| formula | symmetry | case | functional | number of unpaired electrons (q = 0) | number of unpaired electrons (q = -1) |
|---|---|---|---|---|---|
| Sr2BN2F | Pnma, orthorhombic | Be replacing B | r²SCAN with HSE06 band edges | 1 | 0.00 |